Calculations on monoclinic CrP<sub>2</sub>O<sub>7</sub> [No. 4] with r2SCAN+U yield a conventional cell volume (Z = 2) of 247.2 Å³ and a volume per atom of 12.36 Å³. With LDA, we obtain for monoclinic NbSe<sub>2</sub> [No. 8] a volume of the conventional unit cell of 122.9 Å³, a number of atoms in the cell of 6 and a volume per atom of 20.49 Å³. With r2SCAN+U, we obtain for cubic K<sub>2</sub>CuCrF<sub>6</sub> [No. 225] a unit-cell volume (Z = 4) of 542.8 Å³. With TM, we obtain for trigonal PdAuAl<sub>2</sub> [No. 164] a unit cell volume (4 atoms) of 68.67 Å³.